Calculated properties

Formula  Space group  Case  Functional  Remark  Result
Cl₂F₄KTa  P4₂/mcm  -  r²SCAN with spin–orbit coupling  -  valence spin splitting 0.00 meV; valence spin splitting coefficient α 0.00 eV Å; conduction spin splitting 0.00 meV; conduction spin splitting coefficient α 0.00 eV Å
ordered Cs₀.₅Na₀.₅AlCl₄  R3̄  -  r²SCAN with spin–orbit coupling  -  valence spin splitting 0.00 meV; valence spin splitting coefficient α 0.00 eV Å; conduction spin splitting 0.00 meV; conduction spin splitting coefficient α 0.00 eV Å
GeInSe  R3̄m  -  r²SCAN with spin–orbit coupling  The undoped crystal's own electrons and holes change the coefficient by 10 μV/K or more up to 10¹⁸ per cm³ at 600 K and up to 10¹⁹ at 900 K, and the second set's often at heavier doping and lower temperature too. Those values hang on the gap, and on giving electrons and holes the same relaxation time. r2SCAN usually makes a gap too narrow. HSE06 gives these bands a gap of 0.71 eV  undoped Seebeck coefficient (a, 300 K) -666 μV/K; undoped Seebeck coefficient (a, 600 K) -360 μV/K; undoped Seebeck coefficient (a, 900 K) -264 μV/K; undoped Seebeck coefficient (c, 600 K) 43 μV/K; undoped Seebeck coefficient (c, 900 K) 56 μV/K
Li₄O₅U  I4/m  point defect V_{O}, lattice site 8h, frac. coords 0.09 0.71 0, in the growth limit where the defect forms most readily  r²SCAN with HSE06 band edges  -  formation energy with Fermi level at valence band top (charge +2) -3.45 eV; formation energy with Fermi level at valence band top (charge +1) -1.35 eV
R-3m PdCoO2(01-15) on Pnma Sr3GeO(010)  -  -  r²SCAN+rVV10 with HSE06 band edges  this method failed a lab check: a barrier's change between two metals on one substrate  electron barrier 0.898 eV; hole barrier -0.241 eV
LuInAl2O6  P-3m1  -  HISS  -  theoretical band gap 5.55 eV
Au₃Hf₂Ru  P4mm  -  r2SCAN  -  reflectance (450 nm) 50 %; reflectance (550 nm) 48 %; reflectance (633 nm) 45 %; reflectance (650 nm) 45 %
GaNaTe₂  R3̄m  -  LDA  -  volume 25.9 Å³/atom
InIr₂Mg₂  P4/mbm  -  r2SCAN  -  unscreened plasma energy of free electrons 3.97 eV; least unscreened plasma energy over polarisations 2.51 eV; lowest plasmon 13.49 eV; sunlight absorbed by an opaque piece 47 %; daylight through a 10 nm film 25 %; width of hyperbolic range 0.46 eV
LaCr2Al20  Fd-3m  -  r2SCAN  -  field gradient Vzz (La) 0.00 ×10²¹ V/m²; field gradient Vzz (Cr) -1.70 ×10²¹ V/m²; field gradient's asymmetry (Cr) 0.00; quadrupole coupling size (Cr) 6.15 MHz; highest NQR line (Cr) 3.08 MHz
In₂LaNiRu  P4/nmm  -  PBEsol  -  density of states within about 0.2 eV of the Fermi level 0.531 states/eV per atom
Ag₃As₂MgO₈  P1  -  r2SCAN  -  net magnetic moment 0.07 μB/atom
Y4SbSe3  Cmmm  121Sb Mössbauer spectrum  r²SCAN+rVV10  -  isomer shift against InSb (Sb) 1.78 mm/s; quadrupole coupling (Sb) -0.35 mm/s; field gradient Vzz (Sb) 0.80 ×10²¹ V/m²; field gradient's asymmetry (Sb) 0.86
Ni₃Ru₅  P3m1  -  SevenNet-l3i5 (machine-learned potential)  -  bulk modulus 213 GPa
VMoRuPt  Pmmm  -  r2SCAN  -  permittivity at 633 nm (ε1) -2.5; permittivity at 633 nm (ε2) 38
film of Cr₂AlC(0001) on Ca₅P₃O₁₂F(0001)  -  -  r²SCAN+rVV10  -  shortest distance across 2.15 Å; interface dipole 2.13 eV
Ba4Cu11Te8S2  Pm  -  r2SCAN  -  nearest neighbours (Cu–S) 2.39 Å; nearest neighbours (Cu–Cu) 2.52 Å; nearest neighbours (Cu–Te) 2.60 Å; nearest neighbours (Ba–S) 3.10 Å
Cs2ThPu3O12  C2/m  -  r2SCAN  -  magnetisation 0.21 T
Ga8As7P  F-43m  Ga vacancy, site 16e at 0.13 0.13 0.13  r²SCAN with HSE06 band edges  -  transition level above valence band (-2/-3) 0.73 eV; transition level below conduction band (-2/-3) 0.76 eV
amorphous hafnium oxynitride (N/(N+O) = 0.43)  -  -  r²SCAN+rVV10  a learned potential made the glass  harmonic heat capacity (500 K) 0.289 J/(g K); harmonic heat capacity (600 K) 0.299 J/(g K)
film of K₂HgO₂(001) on K₃AuO(100), fit 2  -  -  r²SCAN+rVV10  -  work of separation 0.240 J/m²; shortest distance across 2.62 Å; interface dipole -0.836 eV
BaMg₇O₈  P6̄m2  -  PBEsol+D3  -  hole mass (harmonic mean over directions) 1.284 m_e
Co₃Mn₂Si  Cmmm  -  r2SCAN  -  site moments (Si) -0.09 μB
copper(II) gallate  I4₁/amd  -  r2SCAN  -  distance to the next valence band of its spin 0.00 eV
Cl₂Cu₃H₆O₆Zn  P3̄m1  point defect V_{H}⁰, periodic cell with 36 atoms  r2SCAN  -  mean outward shift of the defect site's first shell of neighbours 0.130 Å; largest shift of a host atom 0.177 Å
(101)-oriented Ca₂GePt₂ surface  C2/c  -  r2SCAN  -  work function 3.28 eV
AlGa₃NSb₃  Cm  -  HSE06  -  theoretical band gap 0.00 eV
Ca₆Mg₂N  Fm3̄m  -  PET-OMat-S (machine-learned potential)  -  bulk modulus 26 GPa
Hg2Cd2S2TeSe  R3m  2 + 2 superlattice  HSE06  -  theoretical band gap 0.00 eV
CaIn2Pb  P4/mmm  -  HSE06  -  bulk modulus 41 GPa
GeIn₂S₄  C2/m  hole carriers  r²SCAN with spin–orbit coupling  The undoped crystal's own electrons and holes change the coefficient by 10 μV/K or more up to 10¹⁹ per cm³ at 900 K, and the second set's often at heavier doping and lower temperature too. Those values hang on the gap, and on giving electrons and holes the same relaxation time. r2SCAN usually makes a gap too narrow. HSE06 gives these bands a gap of 1.15 eV  Seebeck coefficient at 900 K (doping 1e+18 per cm³) 171 μV/K; Seebeck coefficient at 900 K (doping 1e+19 per cm³) 467 μV/K; Seebeck coefficient at 900 K (doping 1e+20 per cm³) 293 μV/K; Seebeck coefficient at 900 K (doping 1e+21 per cm³) 116 μV/K
AlN/In₀.₀₆₂₅Al₀.₆₈₇₅Ga₀.₂₅N heterostructure, coherently strained to (101̄0)-oriented AlN  -  -  HSE06 with spin–orbit coupling  -  electron barrier from the first layer into the second -0.752 eV; theoretical first layer's gap 5.635 eV; theoretical second layer's gap 4.415 eV